Computed values

At the r²SCAN level, the thorium manganese cobalt germanide ThMnCoGe2 (I-4m2, no. 119) shows a cell volume of 177.5 Å³ and a number of formula units Z of 2. According to r²SCAN, WN2 (Pa-3) has a cell volume (Z = 4) of 123.5 Å³ and a volume per atom of 10.29 Å³. At the r²SCAN+rVV10 level, SrPdO3 (Pbca) shows a cell volume (Z = 8) of 534.0 Å³ and a volume per atom of 13.35 Å³. According to DFT-LDA, AlAs3In3N (R3m, no. 160) has a cell volume (hexagonal axes, 24 atoms) of 547.1 Å³. At the r²SCAN level, the nickel copper carbide NiCuC (P-3m1, no. 164) shows a cell volume (6 atoms) of 57.36 Å³ and a volume per atom of 9.560 Å³. At the r²SCAN level, ZrIn2Ga (I4/mmm) shows a cell volume of 165.0 Å³ and a number of formula units Z of 2. According to PET-OMat-S (machine-learned potential), Sc2MoAl3 (R-3m) has a cell volume (hexagonal axes, 18 atoms) of 328.1 Å³ and a volume per atom of 18.23 Å³. At the rVV10 level, the yttrium aluminum hafnium nitride YAlHfN2 (C2/m, no. 12) shows a cell volume (20 atoms) of 287.4 Å³. At the r²SCAN+rVV10 level, Cl2SeSn2 (P-3m1, no. 164) shows a cell volume (5 atoms) of 141.5 Å³ and a volume per atom of 28.30 Å³. At the r²SCAN+SOC level, the lanthanum palladium zinc silicide LaPdZnSi2 (I-4m2, no. 119) shows a cell volume (Z = 2) of 182.0 Å³. At the r²SCAN+rVV10 level, ZnZrTe (P4/nmm) shows a cell volume (Z = 2) of 130.0 Å³ and a volume per atom of 21.67 Å³. At the r²SCAN level, Mg2IrZn6 (P42/mnm) shows a cell volume of 264.8 Å³ and a number of formula units Z of 2. At the HSE level, the Er-Pt compound ErPt2 (Fd-3m, no. 227) shows a cell volume of 438.0 Å³, a number of atoms in the cell of 24 and a volume per atom of 18.25 Å³. At the r²SCAN+D3(BJ) level, the rubidium potassium selenide RbKSe5 (Cm, no. 8) shows a cell volume (Z = 2) of 410.6 Å³. According to GGA-PBE, the Sr-Al compound SrAl4 (I4/mmm, no. 139) has a cell volume (10 atoms) of 224.2 Å³ and a volume per atom of 22.42 Å³. At the r²SCAN+SOC level, the lithium tantalum oxide Li7TaO6 (R3, no. 146) shows a cell volume (hexagonal axes) of 383.9 Å³ and a number of formula units Z of 3. According to r²SCAN, Zr10GeSb6 (P-31m) has a cell volume of 370.9 Å³ and a number of atoms in the cell of 17. According to GGA-PBEsol, AgSc7Hf16N16 (Fmmm) has a cell volume (Z = 4) of 2205 Å³. At the r²SCAN+rVV10 level, the tin oxide Sn3O5 (P21/c, no. 14) shows a cell volume (64 atoms) of 881.3 Å³. At the r²SCAN level, Bi7O5F11 (C2) shows a cell volume of 684.9 Å³, a number of atoms in the cell of 46 and a volume per atom of 14.89 Å³. According to PET-OMat-S (machine-learned potential), the Pd-Ni-Sn compound PdNi2Sn (Fm-3m, no. 225) has a cell volume of 226.3 Å³ and a number of formula units Z of 4. According to r²SCAN, the barium calcium niobium boride BaCaNb2B8 (Immm, no. 71) has a cell volume of 270.7 Å³, a number of formula units Z of 2 and a volume per atom of 11.28 Å³. According to GGA-PBEsol, ScLuO3 (P3m1) has a cell volume (Z = 1) of 58.55 Å³. According to r²SCAN, the platinum palladium silicide PtPdSi2 (P21/m, no. 11) has a cell volume of 119.7 Å³ and a number of atoms in the cell of 8. According to DFT-LDA, AlB2-type yttrium diboride (P6/mmm, no. 191) has a cell volume of 34.58 Å³, a number of atoms in the cell of 3 and a volume per atom of 11.53 Å³. According to r²SCAN+rVV10, the sodium zinc chloride NaZn2Cl5 (P21, no. 4) has a cell volume of 403.7 Å³ and a number of atoms in the cell of 16. At the PET-OMat-S+D3(BJ) (machine-learned potential) level, AlClS (P21/m, no. 11) shows a cell volume of 144.0 Å³, a number of atoms in the cell of 6 and a volume per atom of 24.00 Å³. According to r²SCAN, the sodium nickel germanide NaNiGe (P4/nmm, no. 129) has a cell volume (6 atoms) of 110.0 Å³ and a volume per atom of 18.33 Å³. According to r²SCAN, B2N3Ni2Pu3 (I4/mmm, no. 139) has a cell volume (20 atoms) of 248.2 Å³ and a volume per atom of 12.41 Å³. At the GGA-PBEsol level, the zirconium tantalum aluminum carbide ZrTa3Al2C2 (P3m1, no. 156) shows a cell volume (Z = 1) of 117.7 Å³. According to EAM (force field), the Zr-Ta-W-Mo compound ZrTaWMo (Pm, no. 6) has a cell volume (4 atoms) of 70.62 Å³. According to r²SCAN+SOC, the barium mercury gold arsenide Ba2HgAuAs2 (P-6m2, no. 187) has a cell volume (6 atoms) of 172.7 Å³ and a volume per atom of 28.79 Å³.